Crystal & Space group & System & Theory & Remark & Result \\
\hline
Nb$_{0.6}$Ba$_{0.4}$O$_{1.38}$N$_{0.35}$ deposited on InGaSb$_2$ & - & - & r²SCAN with hybrid band edges & a learned potential made the glass; this method failed its lab check & conduction-band offset ΔE$_c$ (barrier for electrons) 1.633 eV; valence-band offset ΔE$_v$ (barrier for holes) 2.907 eV \\
Ca4Al5Si6 & Cmc21 & - & r2SCAN & - & shear modulus of elasticity 39.4 GPa; Young modulus 97.4 GPa; ν 0.24; calculated density 2.46 g/cc; bulk modulus under hydrostatic loading 61.6 GPa; universal anisotropy 0.36 \\
Cs$_2$SiS$_3$ & No. 12 & - & r2SCAN & - & bulk modulus B$_0$ 16 GPa \\
KAuO2 & Pmmm & at 300 K & r2SCAN & - & lattice thermal conductivity along the a axis 28 W/m-K; lattice contribution to the b-axis thermal conductivity 2.1 W/m-K; lattice part of the thermal conductivity along c 2.5 W/m-K \\
MoSeTe/Mo$_x$W$_{1-x}$S$_2$ (x = 0.5) vdW heterojunction & - & - & HSE06 with r²SCAN's spin-orbit shift & - & computed bandgap of Mo$_{0.5}$W$_{0.5}$S$_2$ 2.051 eV; computed bandgap of MoSeTe 1.592 eV \\
LaPd$_4$Ga$_2$Al & No. 166 & - & r2SCAN & - & reflectance at 450 nm 42 %; reflectance at 550 nm 57 %; reflectance at 633 nm 69 %; reflectance at 650 nm 71 % \\
BiNi$_2$Te$_2$ & No. 194 & - & r²SCAN+rVV10 & - & ε$_2$ at 3 eV excluding the intraband (Drude) term 15; ε$_2$ at 5 eV excluding the intraband (Drude) term 8.1 \\
LaNiBi & F-43m & at 600 K & r2SCAN & - & cubic anharmonicity of the forces at classical thermal amplitudes as a percentage of the harmonic term 23; four-phonon share of heat-carrying phonon scattering in per cent 31; coherences' conductivity κ$_C$ as a percentage of total lattice thermal conductivity 9 \\